First-principles data

HfZr3W4Ag4 in I4mm by r2SCAN+SOC => N(E) within ~0.4 eV of E$_{F}$ 0.511 states/eV per atom
Y2Cu4Sb5 in I4/mmm by TASK => N(E) within ~0.4 eV of E$_{F}$ 0.271 states/eV per atom